FeCoSi2 (iron cobalt silicide) (P21), (201) facet | DFT (r2SCAN) | surface energy γ 2.20 J m⁻²
Hf4ZrN5 (I4/m), (110) surface, ending in half a plane of ZrN over HfN | DFT (r2SCAN) | surface energy γ 2.33 J m⁻²
Rb12Au6O (rubidium gold oxide) (R-3), (12-32) facet | r²SCAN+rVV10 | surface energy γ 0.21 J m⁻²
InGaAl3P5 (indium gallium aluminum phosphide) (Imm2), (100) facet, d_slab = 5.9 Å | DFT-PBEsol | surface energy γ 0.96 J m⁻²
CaCoO3 (calcium cobalt oxide) (Pnma), (010) facet | DFT (r2SCAN) | surface energy γ 1.00 J m⁻²
Gd2Pd2O7 (gadolinium palladium oxide) (Imma), (100) facet | DFT (r2SCAN) | surface energy γ 1.81 J m⁻²
intermetallic BaCa2Sn (001) (Cmcm), d_slab = 13.5 Å | DFT-PBEsol | surface energy γ 0.62 J m⁻²
Ni5Sb2 (nickel antimonide) (C2/m), (100) facet, half a layer of Ni termination above NiSb, NiSb, 2 Ni and 2 Ni | DFT (r2SCAN) | surface energy γ 1.35 J m⁻²
intermetallic CaIrZn2 (001) (Cmcm), Zn termination above CaIr | DFT (r2SCAN) | surface energy γ 0.98 J m⁻²
Li3BiS3 (lithium bismuth sulfide) (P-31m), (20-21) facet | DFT (r2SCAN) | surface energy γ 0.35 J m⁻²
intermetallic Ti2MoAu (110) (P4/mmm), d_slab = 4.5 Å | DFT (r2SCAN) | surface energy γ 1.96 J m⁻²
intermetallic MgAg6Al2 (01-12) (P-3m1) | DFT (r2SCAN) | surface energy γ 0.81 J m⁻²